DFT results

Im-3m Nb(100) on P21/c GeS2(001) by r²SCAN+rVV10 -> minimum interfacial distance 2.39 angstrom, interfacial dipole energy -1.54 eV
Al(110) [Fm-3m]/Li2Se(110) [Fm-3m] stack, lattice match 3 by r²SCAN+rVV10 -> minimum interfacial distance 2.59 angstrom, interfacial dipole energy 0.938 eV
NiSb(10-11) [P63/mmc]/SrS(100) [Fm-3m] stack by r²SCAN+rVV10 -> minimum interfacial distance 2.12 angstrom, interfacial dipole energy 1.26 eV
V2AlC(0001) [P63/mmc]/SnO2(101) [P42/mnm] stack by r²SCAN+rVV10 -> minimum interfacial distance 1.92 angstrom, interfacial dipole energy -0.64 eV
PdAs2(100) [Pa-3]/LaCuO2(01-12) [R-3m] stack by r²SCAN+rVV10 -> minimum interfacial distance 1.88 angstrom, interfacial dipole energy 2.20 eV
VB(010) [Cmcm]/CaMg2Sb2(10-11) [P-3m1] stack by r²SCAN+rVV10 -> minimum interfacial distance 2.50 angstrom, interfacial dipole energy 1.00 eV
P63/mmc Ti(10-10) on I41/amd SrCu2O2(100) by r²SCAN+rVV10 -> minimum interfacial distance 1.92 angstrom, interfacial dipole energy 1.31 eV
Zr3Te(110) [I-4]/BeTe(110) [F-43m] stack by r²SCAN+rVV10 -> minimum interfacial distance 2.58 angstrom, interfacial dipole energy -0.306 eV
Cu3TaS4(110) [P-43m]/AlGaAs2(112) [P-4m2] [zincblende (110)] stack by r²SCAN+rVV10 -> minimum interfacial distance 2.31 angstrom
Al(110) [Fm-3m]/BaMg2Bi2(10-11) [P-3m1] stack, lattice match 4 by r²SCAN+rVV10 -> minimum interfacial distance 2.96 angstrom, interfacial dipole energy 1.00 eV
SiO2(001) [P41212]/Zn3Mo2O9(10-2) [P21/m] stack by r²SCAN+rVV10 -> minimum interfacial distance 1.63 angstrom
Ta2Se(001) [P4/nmm]/ZnSe(110) [F-43m] stack by r²SCAN+rVV10 -> minimum interfacial distance 3.46 angstrom, interfacial dipole energy -0.127 eV
Zn(10-10) [P63/mmc]/YScO3(110) [Pnma] stack by r²SCAN+rVV10 -> minimum interfacial distance 1.98 angstrom, interfacial dipole energy 2.04 eV
P-6m2 WN(10-12) on I41/a BaWO4(001) by r²SCAN+rVV10 -> minimum interfacial distance 1.96 angstrom, interfacial dipole energy 0.922 eV
Fd-3m ZnGa2O4(100) on P42/mnm FeGa3(001) by r²SCAN+rVV10 -> minimum interfacial distance 1.86 angstrom
I4/m Hf5Te4(100) on P63/mmc BN(0001) by r²SCAN+rVV10 -> minimum interfacial distance 3.48 angstrom, interfacial dipole energy 0.146 eV